DFT results

Compound, Theory, Remark, Result
"amorphous In–W–Zn–O (26.2 at.% In, 6 at.% W, 5.2 at.% Zn and 62.5 at.% O)", r²SCAN with HSE06's shift, a learned potential made the glass, calculated optical gap E_opt from Tauc extrapolation 3.164 eV; real part of the refractive index at 633 nm 2.119
amorphous SiTeSe (atomic ratio Si:Te:Se = 38:21:41), r²SCAN with HSE06's shift, "a learned potential made the glass; this method failed a lab check: Tauc gap, between like materials", calculated optical gap E_opt from Tauc extrapolation 1.993 eV
amorphous Ge15Te70Se15, r²SCAN with HSE06's shift, "a learned potential made the glass; this method failed a lab check: Tauc gap, between like materials", calculated optical gap E_opt from Tauc extrapolation 0.712 eV
amorphous GeAsSeS (atomic ratio Ge:As:Se:S = 18:32:31:19), r²SCAN with HSE06's shift, "a learned potential made the glass; this method failed a lab check: Tauc gap, between like materials", calculated optical gap E_opt from Tauc extrapolation 1.569 eV
"amorphous Si–Al–O–N (33.4 at.% Si, 8.9 at.% Al, 12.7 at.% O and 45 at.% N)", r²SCAN with HSE06's shift, a learned potential made the glass, calculated optical gap E_opt from Tauc extrapolation 4.682 eV; real part of the refractive index at 633 nm 1.938
"amorphous Hf–Si–Al–O–N (29.3 at.% Hf, 6.2 at.% Si, 3.5 at.% Al, 30.5 at.% O and 30.5 at.% N)", r²SCAN with HSE06's shift, a learned potential made the glass, calculated optical gap E_opt from Tauc extrapolation 3.51 eV; real part of the refractive index at 633 nm 2.340
amorphous Ge24Ga12Te64, r²SCAN with HSE06's shift, "a learned potential made the glass; this method failed a lab check: Tauc gap, between like materials", calculated optical gap E_opt from Tauc extrapolation 0.605 eV
"amorphous Ta–Ga–O (18.8 at.% Ta, 13.6 at.% Ga and 67.5 at.% O)", r²SCAN with HSE06's shift, a learned potential made the glass, calculated optical gap E_opt from Tauc extrapolation 4.809 eV; real part of the refractive index at 633 nm 2.001
amorphous Ge11In11Te78, r²SCAN with HSE06's shift, "a learned potential made the glass; this method failed a lab check: Tauc gap, between like materials", calculated optical gap E_opt from Tauc extrapolation 0.679 eV
amorphous Sn47Zr24Al17In12 oxide, r²SCAN with HSE06's shift, a learned potential made the glass, calculated optical gap E_opt from Tauc extrapolation 3.402 eV; real part of the refractive index at 633 nm 2.028
"amorphous Hf–Y–Lu–O (27.6 at.% Hf, 3.8 at.% Y, 3.1 at.% Lu and 65.5 at.% O)", r²SCAN with HSE06's shift, a learned potential made the glass, calculated optical gap E_opt from Tauc extrapolation 5.625 eV; real part of the refractive index at 633 nm 2.059
amorphous GeAsSe (atomic ratio Ge:As:Se = 32:38:30), r²SCAN with HSE06's shift, "a learned potential made the glass; this method failed a lab check: Tauc gap, between like materials", calculated optical gap E_opt from Tauc extrapolation 0.944 eV